DFT results

Calculations on Na2Mg2(SO4)3 (C2/c, no. 15) with r2SCAN yield a convex hull distance ΔE_hull of 0.0 meV/atom, a crystal binding energy relative to isolated atoms of 4.63 eV/atom and a ρ of 2.68 g/cm3.
With r2SCAN+U, we obtain for KFeP2O7 (P21/c) a convex hull distance ΔE_hull of 0.0 meV/atom and a ρ of 3.05 g/cm3.